compound  space group  system  functional  computed E_gap [eV]
Ca2Ge (dicalcium germanide)  Pnma, No. 62  using the r²SCAN-relaxed structure  an optimally tuned hybrid with spin-orbit coupling  0.71
ordered Rb0.5K0.5AlCl4  R-3, No. 148  -  r2SCAN+rVV10  6.17